{"formula": "Y3MgRh8", "sg": "R3m", "xc": "r²SCAN", "average QTAIM charge of Y [e]": 1.68, "average QTAIM charge of Mg [e]": 1.59, "average QTAIM charge of Rh [e]": -0.83}
{"formula": "Ba2ReO5", "sg": "Pnma", "xc": "r²SCAN", "root mean square displacement (RMSD) of Ba along the crystallographic a axis at 298 K [Å]": 0.095, "root mean square displacement (RMSD) of Ba along the crystallographic b axis at 298 K [Å]": 0.091, "r.m.s. amplitude of thermal vibration of Ba along the c-axis at T = 298 K [Å]": 0.091, "root mean square displacement (RMSD) of Re along the crystallographic a axis at 298 K [Å]": 0.071, "root mean square displacement (RMSD) of Re along the crystallographic b axis at 298 K [Å]": 0.064, "r.m.s. amplitude of thermal vibration of Re along the c-axis at T = 298 K [Å]": 0.066}
{"formula": "SrPtGe3", "sg": "I4mm", "xc": "r2SCAN+SOC", "remark": "The undoped crystal's own electrons and holes change the coefficient by 10 μV/K or more up to 10²¹ per cm³ at 300 K, up to 10²¹ at 600 K and up to 10²¹ at 900 K, and the second set's often at heavier doping and lower temperature too. Those values, of which some even have their sign reversed, hang on the overlap, and on giving electrons and holes the same relaxation time. HSE06 gives these bands no gap", "undoped a-axis Seebeck coefficient at 300 K [uV/K]": -4, "undoped a-axis Seebeck coefficient at 600 K [uV/K]": -10, "undoped a-axis Seebeck coefficient at 900 K [uV/K]": -17, "thermoelectric power of the undoped crystal parallel to the c axis at 300 K [uV/K]": 1, "thermoelectric power of the undoped crystal parallel to the c axis at 600 K [uV/K]": 3, "thermoelectric power of the undoped crystal parallel to the c axis at 900 K [uV/K]": 6}
{"formula": "RuI2Cl", "sg": "Amm2", "xc": "HSE06", "calculated E_gap [eV]": 0.83}
{"formula": "Mg2GeO4", "sg": "Pnma", "xc": "r²SCAN", "ρ_calc [g/cm^3]": 4.04, "formation energy ΔEcp relative to the most competing phases [meV/atom]": 18, "cohesive energy per atom [eV atom⁻¹]": 5.22, "measured": "density = 4.029 g/cm³ (olivine, single crystal, 298 K)"}
{"formula": "ordered Ba1.5Ca0.5GeO4", "sg": "P-3m1", "case": "hole-type charge carriers", "xc": "HSE06+SOC", "remark": "The holes are so heavy that they may hop rather than move in bands, which the calculation assumes", "S (300 K, doping 1e+18 cm⁻³) [uV/K]": 767, "S (300 K, doping 1e+19 cm⁻³) [uV/K]": 569, "S (300 K, doping 1e+20 cm⁻³) [uV/K]": 371, "S (300 K, doping 1e+21 cm⁻³) [uV/K]": 178}
{"formula": "BaAg2SnSe4", "sg": "I222", "case": "potassium atom occupying a barium lattice site (KBa)", "xc": "r2SCAN+rVV10 with HSE06 band edges", "remark": "Its formation energy is below zero at every Fermi level, so either the crystal takes up this defect in bulk, or a competing phase that would limit it isn't listed", "acceptor ionization energy (0/−) [eV]": 0.03, "(0/−) defect level below the bottom of the conduction band [eV]": 0.83}
{"formula": "LaNi5Al7", "sg": "Imm2", "xc": "r²SCAN", "average Bader volume per La atom [Å³]": 19.8, "average Bader volume per Ni atom [Å³]": 18.2, "average Bader volume per Al atom [Å³]": 10.7}